{"compound": "FeSrIO₆", "space_group": "P312", "method": "r2SCAN", "Curie Weiss temperature [K]": -47}
{"compound": "NiCo3O8", "space_group": "R-3m", "method": "r2SCAN+U+rVV10", "Curie Weiss temperature [K]": -65}
{"compound": "HfAgSi₂O₇", "space_group": "C2", "method": "r2SCAN", "Curie Weiss temperature [K]": -23}